DFT results

K2BeMnCl6 in R32 was studied in r2SCAN+U+rVV10 shifted to the HSE06 gap, where its direct optical absorption onset E_onset at 1 μm⁻¹ equals 5.57 eV, its theoretical blueshift of the absorption onset from the bandgap equals 0.61 eV, its direct optical absorption onset E_onset at 10 μm⁻¹ equals 6.59 eV, its direct-transition absorption coefficient α(589 nm) equals 0.00 per μm and its limiting efficiency of a 0.5-micrometre-thick solar cell based on the direct absorption spectrum equals 0.0 %.

Within r2SCAN+rVV10, TaN-terminated Ta₂N (112̄1) with a Cu (111) overlayer is found to have a reversible work per unit area to separate the interface into two free surfaces of 3.40 J/m^2, a work of adhesion (limited to the metal's work of cohesion) of 3.40 J/m^2, a contact angle (CA) of 33 ° and a separation between the metal and substrate slabs of 2.17 Å.

Within r2SCAN+rVV10, hexagonal boron nitride is found to have a u_rms of B along c at 298 K of 0.119 Å, an rms displacement of B perpendicular to c at 298 K of 0.052 Å, a u_rms of N along c at 298 K of 0.130 Å and an rms displacement of N perpendicular to c at 298 K of 0.049 Å.

rhombohedral Ba₂CuO₂Br in R3̄m was studied in r2SCAN+rVV10 shifted to the HSE06 gap, where its no(589 nm) equals 1.94 and its c-axis refractive index at 589 nm equals 1.86.

Within r2SCAN+U, RaPuO4 in Pbcm is found to have an atomic volume of 16.6 Å^3/atom.

Electrons in C4H5AgN2 in P21/c was studied in r2SCAN + SOC, where its Seebeck coefficient α for a doping density of 1e+18/cm³ at room temperature equals -687 μV/K, its Seebeck coefficient α for a doping density of 1e+19/cm³ at room temperature equals -490 μV/K, its Seebeck coefficient α for a doping density of 1e+20/cm³ at room temperature equals -295 μV/K and its Seebeck coefficient α for a doping density of 1e+21/cm³ at room temperature equals -114 μV/K.

Within r2SCAN meta-GGA, LiGaCl3 in Pnma is found to have an average Bader volume per Li atom of 4.0 Å^3, an average Bader volume per Ga atom of 14.1 Å^3 and an average Bader volume per Cl atom of 31.2 Å^3.

tetragonal ZrTiNi in P4/nmm was studied in PET-OMat-S (machine-learned potential), where its formation energy from the elements equals -0.28 eV atom⁻¹.

Within r2SCAN+rVV10, Cs3Ca2I7 in I4/mmm is found to have a distance between the nearest calcium and iodine atoms of 3.05 Å and a distance between the nearest cesium and iodine atoms of 3.77 Å.

monoclinic C₁₀H₁₂Br₄O in P2₁ was studied in HSE06 hybrid DFT, where its theoretical band-gap energy equals 4.45 eV.

TiTaAlC in P-3m1 was studied in r2SCAN meta-GGA, where its PDOS(EF) of titanium 3d orbitals per eV per atom of Ti equals 0.37, its PDOS(EF) of tantalum 5d orbitals per eV per atom of Ta equals 0.44, its PDOS(EF) of aluminum 3p orbitals per eV per atom of Al equals 0.079 and its PDOS(EF) of carbon 2p orbitals per eV per atom of C equals 0.036.

Within r2SCAN meta-GGA, hexagonal Mg₄RuPtGe₂ in P6̄m2 is found to have an unscreened intraband plasma energy of 4.66 eV, a minimum unscreened ħω_p over polarizations of 0.65 eV, a lowest plasmon excitation energy of 16.09 eV, a solar absorptance of an opaque sample of 46 %, a fraction of daylight transmitted by a 10-nm-thick film of 34 % and a hyperbolic window width of 0.45 eV.

CaZr4Zn5 in P4/mmm was studied in r2SCAN meta-GGA, where its distance between the nearest zirconium and zinc atoms equals 2.82 Å and its distance between the nearest calcium and zinc atoms equals 3.14 Å.

Va_O in monoclinic Na₂BeB₂O₅ in C2/c (Wyckoff position 8f (0.16, 0.33, 0.66)) was studied in r2SCAN with HSE06 band edges (remark: further charges may be stable), where its ε(+2/+1) − Ev equals 2.66 eV, its Ec − ε(+2/+1) equals 4.10 eV, its ε(+1/0) − Ev equals 3.49 eV and its Ec − ε(+1/0) equals 3.27 eV.

Within HSE06 + SOC, electrons in CaLu2O4 in Pnma is found to have a (S²σ/τ)_max at room temperature of 4.0 ×10¹⁰ W/(m K² s), a (S²σ/τ)_max at T = 600 K of 11 ×10¹⁰ W/(m K² s) and a (S²σ/τ)_max at T = 900 K of 19 ×10¹⁰ W/(m K² s).

Nᵢ⁰ in cubic V₆FeIr in Pm3̄ (32-atom supercell, elemental reference states) was studied in DFT (PBEsol), where its defect formation energy equals -0.26 eV.

Within r2SCAN meta-GGA, rhombohedral Sc₄NiCu₂Zn in R3̄m is found to have a distance between the nearest scandium and nickel atoms of 2.70 Å, a distance between the nearest scandium and copper atoms of 2.75 Å and a distance between the nearest scandium and zinc atoms of 2.84 Å.

Co₇₁W₁₅Zr₁₄ glass was studied in r2SCAN meta-GGA (remark: a learned potential made the glass), where its mass per unit volume equals 10.397 g cm⁻³ and its formation energy per atom (E_form) equals 0.111 eV atom⁻¹.

the hexagonal Ta₃AsTe₃(123̄1) surface in P6₃/m was studied in DFT (PBEsol), where its γ_surf equals 0.93 J/m^2.

KPb2YBr8 in P2/m was studied in r2SCAN+rVV10, where its me* equals 0.72 m0.

the hexagonal FeCo₅(101̄0) surface in P6̄2m (3.7 Å thick) was studied in DFT-LDA (remark: doubtful: it includes the strain energy of another functional's geometry), where its γ_surf equals 3.57 J/m^2.

Within PBE0, the Oᵢ–Mg_Si complex in beta-silicon nitride in P6₃/m (remark: Mg_Si–O_i(+1) can rearrange into a lower defect; Mg_Si–O_i(0) can rearrange into a lower defect; Mg_Si–O_i can rearrange into a lower defect) is found to have an ε(+1/0) − Ev of 0.69 eV.

Conduction electrons in orthorhombic SrSi₂O₅ in Cmce was studied in r2SCAN + SOC, where its Seebeck coefficient α for a doping density of 1e+18/cm³ at 600 K equals -483 μV/K, its Seebeck coefficient α for a doping density of 1e+19/cm³ at 600 K equals -288 μV/K and its Seebeck coefficient α for a doping density of 1e+20/cm³ at 600 K equals -117 μV/K.

Within r2SCAN meta-GGA, NaCl-type barium oxide (ε_biax = +1.2% in the (001) plane) is found to have a wavenumber of the lowest-lying optical phonon at the Brillouin zone centre (negative if imaginary) of 70.08 cm⁻¹, a mean high-frequency relative permittivity of 3.869, a n_avg (long-wavelength limit, mean over directions) of 1.967 and a refractive index difference ne − no of 0.013. Experimentally, unstrained BaO (Fm-3m) has an electronic permittivity of 3.9 (square of refractive index) and a refractive index of 1.98 (at 589.3 nm, 293 K).